r2SCAN meta-GGA predicts that LiFeZr2O6 in R3 has a wavenumber of the lowest-lying optical phonon at the Brillouin zone centre (negative if imaginary) of 161.8 cm^-1.
r²SCAN with HSE06 band edges predicts that Ge on Li's site in Li2SrGeS4 in I-42m (remark: further charges may be stable) has a ZPL for capture of a valence-band hole (initial charge state 0) of 2.53 eV, a relaxation energy for hole capture in charge state 0 of 0.93 eV, an average phonon energy for hole capture in charge state 0 of 20 meV, a lower bound to the Huang-Rhys S factor for hole capture at a centre in charge state 0 of 45.7, a classical NMP hole-capture barrier (initial charge state 0) of 0.68 eV and a vertical emission energy for radiative hole capture by the 0 state of 1.60 eV.
r²SCAN+rVV10 with HSE06 band edges predicts that a Zr_{W} center in 2H-tungsten disulfide in P63/mmc (remark: further charges may be stable) has a (2-/-) level relative to the valence band maximum of 0.80 eV and a (2-/-) level's depth below the conduction band minimum of 0.77 eV.
r2SCAN meta-GGA gives Ga3AlNAs3 in Pmm2 an atomic volume of 19.1 A^3/atom.
r²SCAN+rVV10 gives RhSbTeO6 in P-1 an enthalpy of formation of -1.26 eV per atom.
r2SCAN meta-GGA gives EuPd2Ge in Pnma an average Bader volume of Eu of 18.8 Å3, an average Bader volume of Pd of 20.6 Å3 and an average Bader volume of Ge of 17.1 Å3.
PET-MAD-S 1.6+D3(BJ) (machine-learned potential) predicts that HfZr2S3Se3 in R3 (under uniaxial strain of -1.5% in the [11-20] direction) has an energy difference ΔE with respect to the unstrained lattice of 1.986 meV per atom and a uniaxial stress (+ tensile, − compressive) of -1.815 GPa.
r²SCAN with HSE06 band edges predicts that a Tm_{Al} center in B1 aluminum nitride has a N_unpaired (excluding 4f, q = 0) of 0.00 and a N_unpaired (excluding 4f, q = -1) of 1.
HSE06 hybrid DFT predicts that MnFeAl2 in Fm-3m has an atomic volume of 14.1 A^3/atom.
r²SCAN+rVV10 predicts that the ScGe(010)/AlInN2(010) [wurtzite (10-10)] interface (remark: this method failed a lab check: work of separation) has a work of separation W_sep of 2.07 J/m2.
r²SCAN+U gives K2CdFeF6 in I4/mmm a m_h (∥ ab) of 37 m0.
TPSS gives Ag3AlB8 in P6/mmm an electronic DOS in a window of about ±0.4 eV centered on the Fermi energy of 0.229 states/eV per atom.
HSE06 hybrid DFT gives K2MgHfTe4 in I-42m a wavenumber of the lowest-lying optical phonon at the Brillouin zone centre (negative if imaginary) of 51.20 cm^-1.
r2SCAN meta-GGA predicts that Ag4NiIn3 in P2/m (+2% isotropic strain within the (100) plane) has an atomic volume of 18.9 A^3/atom.
r2SCAN meta-GGA predicts that the Ta7Mo5 (110) surface in P4/mmm has a surface energy per unit area of 2.76 J/m2.
GGA-PBEsol predicts that TiV2NiSi2 in R-3m (-1.5% isotropic strain within the (0001) plane) has an energy difference ΔE with respect to the unstrained lattice of 3.728 meV per atom and an average in-plane normal stress (+ tensile, − compressive) of -2.274 GPa.
r2SCAN meta-GGA predicts that MoCr2Si6 in C222 has an upper limit of the phonon spectrum of 498 cm^-1, an ω_LO,max at Γ of 498 cm^-1, a mean phonon frequency of 316 cm^-1, a Debye temperature from the mean phonon frequency of 606 K, a largest phonon DOS gap of 0 cm^-1 and a vibrational energy at 0 K of 58.7 meV per atom.
r2SCAN meta-GGA predicts that MnCoPtGa in F-43m has an atomic volume of 13.4 A^3/atom.
r²SCAN+rVV10 predicts that a Rh_{Si} center in orthorhombic silicon disulfide (x_Rh = 25%) has a net spin magnetic moment per cell of 1 Bohr magnetons and a maximum atom-resolved spin moment of 0.478 Bohr magnetons.
r2SCAN meta-GGA predicts that SrLaGa4 in Immm has a C44 of 42.6 GPa, a C55 of 41.5 GPa and a C66 of 54.5 GPa.
rev-vdW-DF2 gives Ta3C in Immm a net spin moment of 0.00 μB/atom.
r²SCAN+U gives SrFeBP2O8(OH)2 in C2/c a bulk elastic modulus of 86 GPa.
r2SCAN meta-GGA predicts that Mn2Ir5AlB2 in P4/mbm has an enthalpy of formation of -0.57 eV per atom.
r2SCAN meta-GGA gives soluble anhydrite (calcium sulfate) in P6222 a per-atom electron population of the occupied S(3p) states of 1.2, a centroid of the occupied S 3p PDOS (E_VBM = 0) of -6.00 eV, a per-atom electron population of the occupied O(2p) states of 5.0 and a centroid of the occupied O 2p PDOS (E_VBM = 0) of -2.70 eV.
r²SCAN+rVV10 gives Pm-3m KTaO3(110) on Pm-3m UO3(110), fit 2 a work of separation W_sep of 2.11 J/m2, a shortest nearest-neighbor distance across the interface of 2.04 angstrom and an interfacial dipole of 0.0262 eV.
HSE06 hybrid DFT predicts that NaC2O2 in C2/m has a computed bandgap energy of 3.47 eV.
r2SCAN meta-GGA gives Zr10WSb5 in I422 an ε_2 at 0.5 eV excluding the intraband (Drude) term of 62, an ε_2 at 0.75 eV excluding the intraband (Drude) term of 52, an ε_2 at 1 eV excluding the intraband (Drude) term of 39, an ε_2 at 1.25 eV excluding the intraband (Drude) term of 29, an ε_2 at 1.5 eV excluding the intraband (Drude) term of 23 and an ε_2 at 2 eV excluding the intraband (Drude) term of 19.
r2SCAN meta-GGA gives tetragonal tantalum in P-421m a minimum Ta–Ta interatomic distance of 2.64 angstrom.
r²SCAN+rVV10 predicts that Zr2Te2Se in P-3m1 has a per-atom electron population of the occupied Se(4p) states of 4.4 and a centroid of the occupied Se 4p PDOS (E_F = 0) of -5.86 eV.
revTPSS gives ThSi2-type uranium disilicide a spin moment at the U site of 1.61 Bohr magnetons.
r2SCAN meta-GGA predicts that Mn2Ga2Si in P-3m1 has an ε_2 at 0.5 eV excluding the intraband (Drude) term of 43, an ε_2 at 0.75 eV excluding the intraband (Drude) term of 28, an ε_2 at 1 eV excluding the intraband (Drude) term of 16, an ε_2 at 1.25 eV excluding the intraband (Drude) term of 18, an ε_2 at 1.5 eV excluding the intraband (Drude) term of 22 and an ε_2 at 2 eV excluding the intraband (Drude) term of 18.
GGA-PBEsol gives HfTeH2 in I4mm an effective mass of electrons of 0.36 m0.